Calculated properties

Y2AgGa2 in P4/mbm; r2SCAN meta-GGA; Im ε_inter at ħω = 0.5 eV 50; Im ε_inter at ħω = 0.75 eV 35; Im ε_inter at ħω = 1 eV 36; Im ε_inter at ħω = 1.25 eV 26; Im ε_inter at ħω = 1.5 eV 24; Im ε_inter at ħω = 2 eV 14
NbRh5In4 in P4/mmm; r2SCAN meta-GGA; DOS at EF 0.55 per eV per atom
CsTlGeS3 in P-1; r2SCAN+rVV10; computed minimum direct band gap 2.43 eV; computed band-gap energy (incl. SOC) 2.10 eV
Mn₂Ga₅ in #127; r2SCAN meta-GGA; computed band gap 0.00 eV
KICl4 in I4/mcm; r2SCAN+rVV10; principal EFG component Vzz at the K site 0.63 ×10²¹ V/m²; (Vxx − Vyy)/Vzz at the K site 0.00; magnitude of the K quadrupole coupling constant 0.921 MHz; highest ν_NQR(K) 0.460 MHz; principal EFG component Vzz at the I site -183 ×10²¹ V/m²; (Vxx − Vyy)/Vzz at the I site 0.00
CaRh₃Ge₇ in #167; r2SCAN meta-GGA; Ca 3d contribution to N(EF) in states per eV per Ca atom 0.19; Rh 4d contribution to N(EF) in states per eV per Rh atom 0.20; Ge 4s contribution to N(EF) in states per eV per Ge atom 0.036; Ge 4p contribution to N(EF) in states per eV per Ge atom 0.22
Cd2CP2O6Cl2·5H2O in P-1; r2SCAN+rVV10; average Bader volume of Cd 14.9 Å³; average Bader volume of H 1.8 Å³; average Bader volume of C 9.3 Å³; average Bader volume of P 3.4 Å³; average Bader volume of O 16.8 Å³; average Bader volume of Cl 26.5 Å³
ScZr9O20 in P1; r2SCAN meta-GGA; worst-axis ρ0λ 229 ×10⁻¹⁶ Ω m²; transport spin polarisation -95 %
RhCo₄ in #12; GGA-PBEsol; near-Fermi-level density of states (DOS, window half-width ≈ 0.4 eV) 1.332 states/eV per atom; spin polarization P close to the Fermi level -35.79 %; largest local magnetic moment (spin contribution) 1.680 μ_B
Ti₂Ge (101) in #140, 3.9 Å thin film; PBEsol+DMFT; max. long-lived d moment (PM state) 0.427 μ_B; maximum instantaneous local moment of a d shell 1.705 μ_B; quasiparticle mass enhancement factor m*/mb 1.345
NaTa₃O₈ in #72, temperature: 300, mass of: Na, mass: 107.9; Boltzmann equation in r2SCAN, with Na's mass set to 107.9; κl,avg (300 K, BTE, r2SCAN, mass of one element modified) 2.70 W/m-K; largest principal value of the r2SCAN BTE lattice thermal conductivity tensor at 300 K with the mass of one element artificially altered 3.55 W/m-K; r2SCAN BTE phonon thermal conductivity κph in the direction of poorest heat conduction at 300 K, with one element assigned a different mass 2.25 W/m-K; κL,max/κL,min at 300 K (r²SCAN, BTE, mass of one element modified) 1.58; orientationally averaged lattice thermal conductivity κl at 300 K with monoisotopic elements and mass substitution on one species (Peierls–Boltzmann equation, r2SCAN) 2.70 W/m-K; mean fractional linewidth ⟨Γ/ω⟩ at T = 300 K from the phonon BTE (r2SCAN, one element assigned a different mass) 3.56 %
half-Heusler FeTiTe; r2SCAN meta-GGA; static dielectric constant 35.4
Ba₄Ru₃TaO₁₂ in #166; r2SCAN meta-GGA; DOS effective mass md* of the conduction band 7.8 m₀; NC (300 K) 5.4e+20 per cm³; splitting between the lowest CB and the next like-spin CB 0.04 eV; effective mass of a hole (m*h) 7.2 m₀; mh* (DOS) 7.8 m₀; valence band effective density of states Nv at 300 K 5.5e+20 per cm³
Zr₂Ti₃Ni₂ in #12, Ag_Ni, 1-in-8 replacement; GGA-PBEsol; substitution energy 1.37 eV
BaSi₆N₈ in #44; r2SCAN meta-GGA; ρ 3.86 g/cc; energy relative to competing phases -12 meV/atom; cohesive energy 5.88 eV atom⁻¹
Zr₄Cu₂In₅ in #10; r2SCAN meta-GGA; Zr 4d contribution to N(EF) in states per eV per Zr atom 1.25; Cu 3d contribution to N(EF) in states per eV per Cu atom 0.23; In 5s contribution to N(EF) in states per eV per In atom 0.029; In 5p contribution to N(EF) in states per eV per In atom 0.28